Simulation summary

Q: What does PBE give for AlSb?
A: The conventional cell volume is 240.4 Å³ and the number of formula units Z is 4.

Q: What does r2SCAN give for trigonal Sn2Ti3ZrC2 (P3m1, trigonal)?
A: The conventional cell volume is 125.4 Å³ and the number of atoms in the cell is 8.

Q: What does r²SCAN-L give for orthorhombic NbTaAu3Ag3S8 (C222, orthorhombic)?
A: The conventional cell volume (32 atoms) is 879.2 Å³.

Q: What does PET-OMat-S (machine-learned potential) give for tetragonal Al2GaN3 (I-4m2, tetragonal)?
A: The conventional cell volume is 132.1 Å³, the number of formula units Z is 2 and the volume per atom is 11.01 Å³.